Calculated properties

According to MN12-SX, orthorhombic Na2PtSe2 (Cmc21, No. 36) (+2.4% uniaxial strain along [010], other dimensions held) has a theoretical band gap of 1.96 eV.
At the r2SCAN level, tetragonal ZrZn2In (P4/mmm, No. 123) shows an elastic constant (C11) of 181 GPa, an elastic constant (C12) of 68.5 GPa, an elastic constant (C13) of 64.3 GPa, an elastic constant (C33) of 161 GPa, an elastic constant (C44) of 71.4 GPa and an elastic constant (C66) of 78.1 GPa.